DFT results

InGeTe₃ (R3̄), temperature: 900, bands: hse06, carriers: electrons, doping: 19 by perturbation theory (r2SCAN) -> electronic permittivity, as AMSET was given it 11.8
CsNpVBr₆ (P312) by r2SCAN+U+rVV10 -> energy above hull 88 meV/atom, density 4.22 g/cm³, formation energy with spin-orbit coupling -1.648 eV/atom
wurtzite GaN (P63mc), +4.5% shear strain between [0001] and [1-100] by HSE06 -> calculated smallest direct gap 3.069 eV [experimental value: unstrained GaN (P63mc): band gap 3.4 eV (bulk)]
CuMnRhSe₄ (Imma) by r2SCAN -> mean Bader charge (Cu) 0.47 e, mean Bader charge (Mn) 1.16 e, mean Bader charge (Rh) 0.37 e, mean Bader charge (Se) -0.50 e
Nb₄Rh₅In (P4/mmm) by r2SCAN -> calculated band gap 0.00 eV
Ba₄SeS₃ (Cmmm), for T = 300 K by r2SCAN+rVV10 -> median free path (heat carriers) 72 nm, median speed (heat carriers) 1.9 km/s, median lifetime (heat carriers) 32 ps
Zr3Mn8In (P3m1) by r2SCAN -> elastic constant (C11) 170 GPa, elastic constant (C12) 30.3 GPa, elastic constant (C13) 27.4 GPa, elastic constant (C33) 184 GPa, elastic constant (C44) 58.1 GPa, elastic constant (C14) 3.6 GPa
KAu(SO₄)₂ (P1̄) by r2SCAN shifted to the HSE06 gap -> onset of direct absorption at 1 per μm 3.74 eV, calculated onset above band gap 0.32 eV, onset of direct absorption at 10 per μm 3.94 eV, direct absorption at 589 nm 0.00 per μm, efficiency of an ideal solar cell 0.5 μm thick by direct absorption 0.5 %